With DFT-HSE06, we obtain for the (001) surface plane of monoclinic TlKO [C2/m] (top layer K, then O, from the bulk band edges) a surface ionization potential of 2.9 eV.
Calculations on rhombohedral GaSc6N7 [R-3] with DFT-r2SCAN yield a V/N of 11 Å³ per atom.